DFT results

## Mo$_7$TiBa$_{24}$O$_{48}$ (P1)
r2SCAN results
formation enthalpy: -2.81 eV atom⁻¹

## SnAu$_6$Ag$_2$ (C2/m)
r2SCAN results
Ag-4d N(E$_F$) per eV per Ag atom: 0.044
Au-5d N(E$_F$) per eV per Au atom: 0.061
Sn-5s N(E$_F$) per eV per Sn atom: 0.075
Sn-5p N(E$_F$) per eV per Sn atom: 0.29